Mg6Au5Sn (space group Immm) was studied in r2SCAN, where its bare plasma frequency ωpl equals 6.70 eV, its rms Fermi velocity ⟨v_F²⟩^(1/2) equals 11.0 ×10⁵ m/s, its figure of merit ρ0λ equals 12.5 ×10⁻¹⁶ Ω m², its minimum plasma frequency equals 6.42 eV, its max. plasma freq. equals 7.18 eV and its resistivity scaling figure of merit ρλ for the best axis equals 11.1 ×10⁻¹⁶ Ω m².

cubic Rh2ZnSn (space group Fm-3m, no. 225) was studied in r2SCAN, where its reflectivity for light of wavelength 450 nm equals 43 %, its reflectivity for light of wavelength 550 nm equals 49 %, its reflectivity for light of wavelength 633 nm equals 47 % and its reflectivity for light of wavelength 650 nm equals 46 %.

A dilute Si solute in Zr2Ga3 (space group Fdd2) was studied in r2SCAN (remark: it replaces Ga), where its solution energy E_sol at solute saturation equals 0.34 eV and its solute relaxation volume equals -2.8 Å³ per solute atom.

Within rMS-RPBEl, HfZrIn (space group P4/nmm) is found to have a mean atomic volume of 23.0 Å^3/atom.

gamma-ZrH(101) (d_slab = 5.4 Å) was studied in PBEsol, where its DOS within ~0.2 eV of EF equals 1.023 states/eV per atom.

Within r2SCAN+rVV10 and r2SCAN, tetragonal KPb2Br5 (space group I4/mcm, no. 140) is found to have a strongest IR peak position of 41 cm⁻¹, a band strength A of the most intense IR absorption of 409 km/mol, a total infrared intensity of 1039 km/mol and an ωLO,max of 155 cm⁻¹.

HfRh3Ge2 (space group P63/mmc) was studied in r2SCAN, where its real part of the dielectric function at 633 nm equals 3.5 and its imaginary part of the dielectric constant at a wavelength of 633 nm equals 17.

cubic Sc3Ni20B6 (space group Fm-3m, no. 225) was studied in r2SCAN, where its mean onsite force constant of the scandium atoms equals 155 N/m, its mean onsite force constant of the nickel atoms equals 174 N/m and its mean onsite force constant of the boron atoms equals 155 N/m.

Within r2SCAN+rVV10, monoclinic Y6SbAs3Se2 (space group C2/m, no. 12) is found to have a partial DOS of Y 4d states at EF per eV and Y atom of 0.47, a partial DOS of Sb 5s states at EF per eV and Sb atom of 0.002, a partial DOS of Sb 5p states at EF per eV and Sb atom of 0.10, a partial DOS of As 4s states at EF per eV and As atom of 0.003, a partial DOS of As 4p states at EF per eV and As atom of 0.069 and a partial DOS of Se 4p states at EF per eV and Se atom of 0.065.

Within r2SCAN, rhombohedral YZrN2 (space group R-3m, no. 166) is found to have a magnetic moment of 0.00 Bohr magnetons per atom.

the SrHfO3/KNbO3 heterojunction (substrate: KNbO3(001)) was studied in a dielectric-dependent hybrid + spin-orbit coupling (remark: this method failed a lab check: barrier for electrons), where its CBO (second layer − the first layer) equals -3.054 eV.

Within r2SCAN+rVV10, tetragonal YPO4 (100) on a cubic Si (111) substrate is found to have a shortest interfacial contact distance of 1.85 Å.

Within r2SCAN+U, NaNiF3 (space group Cmcm) is found to have an absolute value of the nuclear quadrupole coupling constant of nickel of 6.45 MHz and a highest pure quadrupole resonance frequency of nickel of 3.28 MHz.

tetragonal LaAgSe2 (space group P-421m, no. 113) was studied in HSE06, where its computed energy gap equals 1.91 eV.

Within r2SCAN, tetragonal V5Ir4Pt (space group P4/mmm, no. 123) is found to have an E_f of -0.57 eV/atom.

Within r2SCAN, In6PAs5 (space group C222) (+2% biaxial strain in the (100) plane) is found to have a cell length a of 5.941 Å, a unit-cell edge length b of 18.58 Å, a c lattice constant of 6.197 Å, a crystallographic density Dx of 5.312 g/cm^3, a mean distance to the closest neighbouring atom of 2.629 Å and a minimum first-shell distance around In of 2.593 Å.